First-principles data

- PtB (I4/mmm, No. 139): DFT-r2SCAN minimum optical phonon frequency ω_min at the Γ point (imaginary modes negative) 116.9 1/cm, phonon resistivity ρ_ph perpendicular to c at T = 300 K 6.893 μΩ·cm, phonon-limited resistivity along the c axis at 300 K 18.37 μΩ·cm, total EPC strength λ 0.108, electron mean free path λ (300 K) 42.19 nm
- CdHgZn2Se4 (Cm, No. 8), -1% uniaxial strain parallel to [100]: DFT-PBEsol minimum optical phonon frequency ω_min at the Γ point (imaginary modes negative) 23.80 1/cm